First-principles data

Hf2CoIr (Fm-3m)
functional: r2SCAN
per-atom electron population of the occupied Hf(5d) states: 3.1
DOS-weighted average of E − EF over occupied Hf 5d states: -3.05 eV
per-atom electron population of the occupied Co(3d) states: 7.8
DOS-weighted average of E − EF over occupied Co 3d states: -2.46 eV
per-atom electron population of the occupied Ir(5d) states: 7.8
DOS-weighted average of E − EF over occupied Ir 5d states: -3.81 eV